Computed values

[SevenNet-0 (machine-learned potential)] Fe5Co3 (space group Cmmm, No. 65) (remark: doubtful: it relaxed to a cell whose proportions differ from the given one's by over 8%): volume of the conventional unit cell (Z = 2) = 180.1 Å³
[PBE] ZrSi3Ge4 (space group P3m1, No. 156): cell volume V = 189.2 Å³, number of formula units Z = 1, volume per atom = 23.65 Å³
[PBEsol] InScAl2O6 (space group P21/c, No. 14): volume of the conventional unit cell (20 atoms) = 216.0 Å³, volume per atom = 10.80 Å³
[r2SCAN] Mo3ReSi8 (space group Pmn21): unit cell volume (Z = 2) = 335.0 Å³
[PET-MAD-S 1.6+D3(BJ) (machine-learned potential)] Hf3ZrSSe7 (space group Cm): unit cell volume = 598.2 Å³, number of atoms in the cell = 24, volume per atom = 24.92 Å³
[PBE] PbCd2Te3 (space group Imm2, No. 44): unit-cell volume (Z = 2) = 486.7 Å³
[PBE] zincblende mercury(II) telluride: volume of the conventional unit cell (Z = 4) = 298.0 Å³
[r2SCAN] rock-salt BaTe (space group Fm-3m): volume of the unit cell (Z = 4) = 352.4 Å³
[PBEsol] La3Ag4Sn4 (space group Immm, No. 71): unit cell volume (22 atoms) = 536.4 Å³
[r2SCAN+U] InCrO3 (space group R-3, No. 148): unit-cell volume (hexagonal axes) = 336.3 Å³, number of atoms in the cell = 30
[r2SCAN+rVV10] Si4TeS3 (space group Pmn21, No. 31): volume of the unit cell = 344.2 Å³, number of formula units Z = 2
[PET-OMat-S (machine-learned potential)] CrFe2Pd2 (space group I4/mmm, No. 139): unit cell volume = 130.2 Å³, number of formula units Z = 2
[r2SCAN+U+rVV10] tungsten trichloride (space group R-3c, No. 167): unit cell volume (hexagonal axes, 24 atoms) = 534.2 Å³
[r2SCAN+rVV10] CoSbS3 (space group C2/m, No. 12): unit cell volume = 398.5 Å³, number of formula units Z = 4
[GFN1-xTB (tight binding)] wurtzite indium monoarsenide: cell volume V (4 atoms) = 112.4 Å³
[MS2] Lu2PtAl3 (space group R-3m, No. 166): cell volume (hexagonal axes) = 325.6 Å³, number of formula units Z = 3
[PBEsol] Cu2CaSiS3Se (space group Cm, No. 8): cell volume V (Z = 2) = 318.0 Å³
[MS0] aluminium monoxycarbide (space group R-3m, No. 166): conventional cell volume (hexagonal axes) = 237.4 Å³, number of formula units Z = 6
[LDA] W2Ru3Al3 (space group P-6m2, No. 187): unit-cell volume = 112.5 Å³, number of formula units Z = 1
[r2SCAN+rVV10] CsLaS2 (space group R3m): unit cell volume (hexagonal axes) = 388.0 Å³, number of atoms in the cell = 12
[r2SCAN+rVV10] Cs5P5Se12 (space group P-4, No. 81): volume of the unit cell (44 atoms) = 1449 Å³
[r2SCAN] Pd12CuGa3 (space group P4/mmm): unit-cell volume = 232.5 Å³, number of formula units Z = 1
[HISS] IrAl7 (space group Cmmm, No. 65): unit cell volume (16 atoms) = 239.6 Å³
[r2SCAN] SrNiZnAl2 (space group I4mm, No. 107): conventional cell volume = 192.2 Å³, number of atoms in the cell = 10